Simulation summary

| compound | symmetry | functional | result |
|---|---|---|---|
| cubic Cr1 I1 Se1 | F-43m | DFT (r2SCAN) | unit-cell volume 1332 Å³; number of formula units Z 16; volume per atom 27.76 Å³ |
| TiAl3-type TaGa₃ | - | PET-OMAD-S (machine-learned potential) | cell volume V (Z = 2) 123.2 Å³ |
| TaGe2 | Fddd | DFT (r2SCAN) | cell volume V (48 atoms) 867.7 Å³ |
| In4Sb3Se | I-42m | SevenNet-0 (machine-learned potential) | unit cell volume (16 atoms) 578.5 Å³; volume per atom 36.15 Å³ |
| Mn3GaN | Pm-3m | MACE-MPA-0 (machine-learned potential) | unit cell volume 55.01 Å³; number of atoms in the cell 5; volume per atom 11.00 Å³ |
| SrHg2F8 | I-4 | DFT (r2SCAN) | conventional cell volume 652.5 Å³; number of formula units Z 4 |
| monoclinic Au2 Mg1 S1 Se3 Si1 | Cm | DFT (PBEsol) | volume of the conventional unit cell 369.9 Å³; number of atoms in the cell 16; volume per atom 23.12 Å³ |
| rhombohedral In1 K1 O2 | R3m | HSEsol | conventional cell volume (hexagonal axes, Z = 3) 170.4 Å³ |
| orthorhombic C1 Mo1 | Cmcm | PET-MAD-S 1.6 (machine-learned potential) | unit-cell volume 90.66 Å³; number of formula units Z 4 |
| tetragonal Ga2 Ni5 Sn1 | I4/mmm | DFT (r2SCAN) | unit-cell volume (Z = 2) 196.3 Å³; volume per atom 12.27 Å³ |
| tetragonal Ga1 Ta2 | I4/mmm | DFT (PBEsol) | cell volume V (6 atoms) 100.3 Å³ |
| TiO2-II | Pbcn | DFT (r2SCAN) | unit cell volume 123.2 Å³; number of formula units Z 4 |
| tetragonal Na2 O4 W1 | I-42d | hybrid DFT (HSE06) | unit-cell volume (Z = 4) 481.6 Å³; volume per atom 17.20 Å³ |
| monoclinic C5 Ta2 Zr4 | C2/m | DFT (r2SCAN) | unit-cell volume (22 atoms) 295.9 Å³ |
| ScNiCoIn | F-43m | GAM | volume of the unit cell (16 atoms) 253.6 Å³ |
| RbThCuS3 | Cmcm | DFT (PBEsol) | cell volume (Z = 4) 611.0 Å³; volume per atom 25.46 Å³ |
| monoclinic Ag3 Cu1 Pt6 Ti2 | Cm | PET-OMAD-S (machine-learned potential) | conventional cell volume (24 atoms) 359.2 Å³; volume per atom 14.97 Å³ |
| triclinic F2 N1 Re1 Se1 Y1 | P-1 | r2SCAN+rVV10 | conventional cell volume 784.3 Å³; number of atoms in the cell 48 |
| rhombohedral B2 Ba1 Bi2 O7 | R32 | hybrid DFT (HSE06) | unit cell volume (hexagonal axes, Z = 3) 521.3 Å³ |
| antifluorite Li₂Se | - | hybrid DFT (HSE06) | unit cell volume 213.1 Å³; number of atoms in the cell 12 |
| triclinic Ba3 P14 | P1 | r2SCAN+rVV10 | conventional cell volume (17 atoms) 452.5 Å³ |
| rhombohedral Cu3 Ge1 Mg2 | R-3m | DFT (r2SCAN) | unit cell volume (hexagonal axes) 261.6 Å³; number of formula units Z 3 |
| SrMg2RhGa | P4/mmm | DFT (r2SCAN) | conventional cell volume (5 atoms) 119.9 Å³; volume per atom 23.99 Å³ |
| orthorhombic Co2 Ni1 Rh1 | Pmm2 | DFT (PBEsol) | unit cell volume 45.43 Å³; number of atoms in the cell 4 |